hexagonal ZnS(10$\bar{1}$0) [4H polytype]/SrV$_2$O$_6$(100) interface by r2SCAN+rVV10 → work of separation 0.489 J/m², shortest distance across 1.98 Å, interface dipole -0.112 eV